compound, symmetry, system, functional, result
triclinic ordered Ba0.5Sr0.5C2, "P-1, no. 2", -, DFT-PBEsol, bulk elastic modulus 46 GPa
titanite-type CaAlTaO5, -, "(11-2) surface, top layer O, then O and CaAlO, from the bulk band edges", DFT-HSE06, surface ionization potential 8.8 eV